First-principles data

We ran RPA@r2SCAN on molybdenum monophosphide (P-6m2) and found that its energy of formation is -0.7 eV/atom.
We ran r2SCAN+U on iron(II) orthosilicate (R-3) and found that its energy of formation is -2.2 eV/atom. Measurements on Fe2SiO4 (Pnma) find a formation enthalpy of -1479.4 kJ/mol (298.15 K).
We ran r2SCAN on Al4 Hg1 O7 (C2/c) and found that its energy of formation is -2.8 eV/atom.
When CmFeAsO (P4/nmm) is calculated with r2SCAN, the energy of formation is -1.9 eV/atom.
When As3 Pd1 (Im-3) is calculated with r2SCAN, the energy of formation is -0.2 eV/atom.
When Ca3 La1 O12 Ta1 V2 W1 (P2_1) is calculated with r2SCAN+U, the energy of formation is -3.1 eV/atom.
We ran HSE06 on Ge6 Si5 Zr1 (C222) (remark: doubtful: it includes the strain energy of another functional's geometry) and found that its energy of formation is 0.2 eV/atom.
We ran AM05 on Al2 Zn1 Zr3 (P4/mmm) and found that its energy of formation is -0.4 eV/atom.
When Pd4 Si1 (Cmmm) is calculated with r2SCAN, the energy of formation is -0.5 eV/atom.
When Ba2 Cd1 Fe1 (R3m) is calculated with r2SCAN, the energy of formation is 0.2 eV/atom.
We ran PBEsol on caesium bismuth telluride (C2/m) and found that its energy of formation is -0.4 eV/atom.
When Ba3 O4 Zn1 (P4/mmm) is calculated with r2SCAN, the energy of formation is -2.5 eV/atom.
When Li4 Pd1 Y1 (F-43m) is calculated with PET-MAD-S 1.6 (machine-learned potential), the energy of formation is -0.1 eV/atom.
When C1 Tc7 (R-3) is calculated with r2SCAN, the energy of formation is 0.0 eV/atom.
When Co3 Cu2 Mn1 O8 (P2_13) is calculated with r2SCAN+U, the energy of formation is -1.2 eV/atom.
We ran r2SCAN on strontium zinc tungstate (P2_1/c) and found that its energy of formation is -2.7 eV/atom.
When Hf2 Mo1 Pt1 (Fm-3m) is calculated with r2SCAN, the energy of formation is -0.7 eV/atom.
When As1 Ni1 Sc2 (Amm2) is calculated with BEEF-vdW (remark: doubtful: it includes the strain energy of another functional's geometry), the energy of formation is -0.9 eV/atom.
When In1 Ru3 Sc4 (P4/mmm) is calculated with PET-OMat-S (machine-learned potential), the energy of formation is -0.5 eV/atom.
We ran r2SCAN+rVV10 on α-selenious anhydride and found that its energy of formation is -0.8 eV/atom. Experimentally, it has a formation enthalpy of -225.4 kJ/mol (tetragonal, 298.15 K).
We ran r2SCAN on Au4 Cr1 (I4/m) and found that its energy of formation is -0.1 eV/atom.
We ran PBEsol on Mo3 Pt2 Ta3 (R32) and found that its energy of formation is -0.3 eV/atom.
When Cl8 Mn1 Pb2 Sn1 (P2/m) is calculated with r2SCAN+U+rVV10, the energy of formation is -1.3 eV/atom.
When C1 Si1 Sn2 (P3m1) is calculated with HSE06, the energy of formation is 0.5 eV/atom.